PBE0 gives a C atom occupying an O lattice site paired with a Hf atom occupying a Si lattice site in α-quartz SiO2 (remark: C_O–Hf_Si(+3) has rearranged away from the named sites; C_O–Hf_Si(+3) may not be converged; C_O–Hf_Si(+2) may not be converged; the host may rearrange around C_O–Hf_Si(+2); the host may rearrange around C_O–Hf_Si(+3)) an ε(+2/+3) − E_v of 1.30 eV. DFT (PBEsol) gives ordered In0.25Al0.75As in P-43m (+1.6% [001] uniaxial strain) a softest optical mode frequency at q = 0 (negative if unstable) of 65.00 cm⁻¹, an average lattice thermal conductivity at 300 K of 23.14 W/(m·K), a phonon thermal conductivity κ_ph in the plane normal to c at 300 K of 22.97 W/(m·K), a lattice thermal conductivity κ_L along c at 300 K of 23.49 W/(m·K) and an isotropic average of the lattice thermal conductivity tensor at 300 K in the absence of isotopic disorder of 23.18 W/(m·K). MS0 predicts that Al3B2As5 in R3m has a computed band gap of 1.06 eV. r2SCAN+rVV10 predicts that C7H7IO3 in P2_1/c has a distance to the convex hull of 254 meV per atom, an E_coh of 4.77 eV per atom, a density of 2.38 g/cm³ and a ΔH_f (incl. SOC) of -0.309 eV per atom.